Computed values

| compound | symmetry | theory | unit cell volume [Å³] | number of atoms in the cell |
|---|---|---|---|---|
| monoclinic Ba3Pd2Cu2 | #12 | PET-OMat-S (machine-learned potential) | 406.4 | 14 |